Computed values

Calculations on electron carriers in Na₂CS₃ (C2/c) with r2SCAN+SOC yield a thermopower at 600 K for a doping level of 1e+18 cm⁻³ of -645 μV/K, a thermopower at 600 K for a doping level of 1e+19 cm⁻³ of -447 μV/K, a thermopower at 600 K for a doping level of 1e+20 cm⁻³ of -252 μV/K and a thermopower at 600 K for a doping level of 1e+21 cm⁻³ of -86 μV/K. With r2SCAN+SOC, we obtain for hole-type charge carriers in Ruddlesden–Popper Na₂La₂Ti₃O₁₀ a thermopower at 600 K for a doping level of 1e+18 cm⁻³ of 832 μV/K, a thermopower at 600 K for a doping level of 1e+19 cm⁻³ of 633 μV/K, a thermopower at 600 K for a doping level of 1e+20 cm⁻³ of 435 μV/K and a thermopower at 600 K for a doping level of 1e+21 cm⁻³ of 236 μV/K. Calculations on electron carriers in pyrite FeS₂ with r2SCAN+SOC (remark: The undoped crystal's own electrons and holes change the coefficient by 10 μV/K or more up to 10¹⁸ per cm³ at 900 K, and the second set's often at heavier doping and lower temperature too. Those values hang on the gap, and on giving electrons and holes the same relaxation time. r2SCAN usually makes a gap too narrow) yield a thermopower at 600 K for a doping level of 1e+18 cm⁻³ of -479 μV/K, a thermopower at 600 K for a doping level of 1e+19 cm⁻³ of -285 μV/K and a thermopower at 600 K for a doping level of 1e+20 cm⁻³ of -116 μV/K. With HSE06+SOC, we obtain for electrons in Si2Te (Cmcm) a thermopower at 600 K for a doping level of 1e+18 cm⁻³ of -21 μV/K, a thermopower at 600 K for a doping level of 1e+19 cm⁻³ of -58 μV/K, a thermopower at 600 K for a doping level of 1e+20 cm⁻³ of -140 μV/K and a thermopower at 600 K for a doping level of 1e+21 cm⁻³ of -81 μV/K. Calculations on hole-type charge carriers in GaAlO₃ (Pna2₁) with HSE06+SOC (remark: The holes are so heavy that they may hop rather than move in bands, which the calculation assumes) yield a thermopower at 600 K for a doping level of 1e+18 cm⁻³ of 823 μV/K, a thermopower at 600 K for a doping level of 1e+19 cm⁻³ of 624 μV/K, a thermopower at 600 K for a doping level of 1e+20 cm⁻³ of 426 μV/K and a thermopower at 600 K for a doping level of 1e+21 cm⁻³ of 226 μV/K. Calculations on electron carriers in α-SrGe(PO₄)₂ with HSE06+SOC yield a thermopower at 600 K for a doping level of 1e+18 cm⁻³ of -531 μV/K, a thermopower at 600 K for a doping level of 1e+19 cm⁻³ of -335 μV/K, a thermopower at 600 K for a doping level of 1e+20 cm⁻³ of -159 μV/K and a thermopower at 600 K for a doping level of 1e+21 cm⁻³ of -81 μV/K. Calculations on electron carriers in Ag₂GaBS₄ (I-4) with HSE06+SOC yield a thermopower at 600 K for a doping level of 1e+18 cm⁻³ of -394 μV/K, a thermopower at 600 K for a doping level of 1e+19 cm⁻³ of -205 μV/K and a thermopower at 600 K for a doping level of 1e+20 cm⁻³ of -68 μV/K. With HSE06+SOC, we obtain for hole-type charge carriers in ordered Cs₀.₅Li₀.₅F (C2/c) (remark: The holes are so heavy that they may hop rather than move in bands, which the calculation assumes) a thermopower at 600 K for a doping level of 1e+18 cm⁻³ of 874 μV/K, a thermopower at 600 K for a doping level of 1e+19 cm⁻³ of 676 μV/K, a thermopower at 600 K for a doping level of 1e+20 cm⁻³ of 477 μV/K and a thermopower at 600 K for a doping level of 1e+21 cm⁻³ of 280 μV/K.